Calculated properties

## Cr₂AlC(0001) [P6₃/mmc] covered by NiSb(101̄0) [P6₃/mmc]
r²SCAN+rVV10 results
work of separation: 2.80 J/m²
shortest distance across: 2.54 Å
contact potential: -0.08 eV

## MoTe₂(0001) [P6₃/mmc] covered by PtSn(101̄1) [P6₃/mmc]
r²SCAN+rVV10 results
remark: this method failed a lab check: work of separation
work of separation: 0.873 J/m²

## P3121 Te(10-10) on P63/mmc InSe(0001)
r²SCAN+rVV10 results
work of separation: 0.243 J/m²
shortest distance across: 3.49 Å
interface dipole: -0.104 eV

## CuAlO₂(101̄0) [P6₃/mmc] covered by GeSb₂Te₄(0001) [R3̄m]
r²SCAN+rVV10 results
work of separation: 0.39 J/m²
shortest distance across: 2.78 Å
interface dipole: -0.03 eV

## WSi₂(101) [I4/mmm] covered by Ir(110) [Fm3̄m], fit 3
r²SCAN+rVV10 results
work of separation: 4.90 J/m²
shortest distance across: 2.21 Å
contact potential: -0.0350 eV

## Cu₂GeSe₃(010) [Cc] covered by Sc₃InN(110) [Pm3̄m]
r²SCAN+rVV10 results
remark: this method failed a lab check: work of separation
work of separation: 2.44 J/m²

## SrGa₄O₇(001) [C2/c] covered by SnO₂(100) [P4₂/mnm], fit 2
r²SCAN+rVV10 results
work of separation: 2.19 J/m²
shortest distance across: 1.89 Å
interface dipole: 1.37 eV

## Im-3m Na(100) on Pnma FeB(110), fit 2
r²SCAN+rVV10 results
work of separation: 1.53 J/m²
shortest distance across: 2.62 Å
contact potential: -2.19 eV